{"formula": "H₄HfMg", "sg": "#166", "case": "spin-orbit: if heavy", "xc": "the bands' velocities (r2SCAN, with PBEsol's spin-orbit correction)", "Drude plasma frequency from r2SCAN, SOC-corrected where applicable [eV]": 4.43}
{"formula": "AlHf₄P", "sg": "#97", "xc": "the bands' velocities (r2SCAN, with PBEsol's spin-orbit correction)", "Drude plasma frequency from r2SCAN, SOC-corrected where applicable [eV]": 2.81}